Ag3 Ca1 Ga2 (space group P6/mmm), Si incorporated on the Ga sublattice, 1 out of 12 by r²SCAN → lattice constant a 5.651 Å, lattice constant c 4.291 Å, mean distance from the doped site to its 6 nearest neighbours 2.651 Å, change in volume per atom -0.188 %